Computed values

When In0.125Al0.1875Ga0.6875As0.1875Sb0.8125/GaSb on GaSb(001) is calculated with HSE06 with spin–orbit coupling, the CBM of GaSb relative to In0.125Al0.1875Ga0.6875As0.1875Sb0.8125 is 0.109 eV, the VBM of In0.125Al0.1875Ga0.6875As0.1875Sb0.8125 relative to GaSb is -0.144 eV, the calculated bandgap of In0.125Al0.1875Ga0.6875As0.1875Sb0.8125 is 0.625 eV and the calculated bandgap of GaSb is 0.589 eV.

When the junction between In0.0625Al0.5Ga0.4375Sb and InAs on InAs(001) is calculated with HSE06 with spin–orbit coupling, the CBM of InAs relative to In0.0625Al0.5Ga0.4375Sb is -1.300 eV, the VBM of In0.0625Al0.5Ga0.4375Sb relative to InAs is 0.449 eV, the calculated bandgap of In0.0625Al0.5Ga0.4375Sb is 1.151 eV and the calculated bandgap of InAs is 0.300 eV.

We ran HSE06 with spin–orbit coupling on In0.8125Ga0.1875As/In0.4375Al0.5625As0.9375Sb0.0625 on InAs(001) and found that its CBM of In0.4375Al0.5625As0.9375Sb0.0625 relative to In0.8125Ga0.1875As is 0.635 eV, its VBM of In0.8125Ga0.1875As relative to In0.4375Al0.5625As0.9375Sb0.0625 is 0.0949 eV, its calculated bandgap of In0.8125Ga0.1875As is 0.262 eV and its calculated bandgap of In0.4375Al0.5625As0.9375Sb0.0625 is 0.992 eV.

When the junction between InGaP (93.75% In) and InGaAs (37.5% In) on InP(001) is calculated with HSE06 with spin–orbit coupling, the CBM of In0.375Ga0.625As relative to In0.9375Ga0.0625P is -0.299 eV, the VBM of In0.9375Ga0.0625P relative to In0.375Ga0.625As is -0.464 eV, the calculated bandgap of In0.9375Ga0.0625P is 1.365 eV and the calculated bandgap of In0.375Ga0.625As is 0.602 eV.